With PET-OMat-S+D3(BJ) (machine-learned potential), we obtain for monoclinic Hg1 Se2 Zn1 (Cm) (at 4 GPa) (remark: without LO-TO splitting) a highest phonon wavenumber at q = 0 (without LO–TO splitting) of 246 cm⁻¹.
With DFT (PBEsol), we obtain for rhombohedral Be1 S7 Zn6 (R3m) an orientationally averaged effective hole mass (harmonic average) of 0.426 m0 and a median energy of optical excitations of 6.267 eV.
Calculations on monoclinic F1 Ga1 O1 (P2₁/c) with DFT (r2SCAN) yield a splitting of the top two valence bands of 0.00 eV.
With DFT (r2SCAN), we obtain for orthorhombic Ca1 Mn1 N4 Ta2 (Cmcm) a Fermi-level density of states of 0.047 per eV per atom.